Computed values

CsZnUTe3 (#63) by r2SCAN+rVV10 → Zn quadrupolar coupling magnitude 9.44 MHz, frequency of the uppermost Zn NQR line 2.77 MHz
Zr5AlSb3 (P63/mcm) by r²SCAN → Sb quadrupolar coupling magnitude 84.3 MHz, frequency of the uppermost Sb NQR line 24.7 MHz